Pt3RuGeSi3 (space group R3, #146) by DFT-PBEsol → conventional cell volume (hexagonal axes) 340.4 Å³, number of formula units Z 3, volume per atom 14.18 Å³
AcCdInO4 (space group P4/nmm) by DFT (r2SCAN) → conventional cell volume 226.2 Å³, number of atoms in the cell 14
Hg2TeSe (space group P-4m2) by DFT-PBE → conventional cell volume 134.7 Å³, number of atoms in the cell 4, volume per atom 33.68 Å³
LuNiAs (space group P63/mmc) by DFT (r2SCAN) → conventional cell volume (Z = 2) 102.9 Å³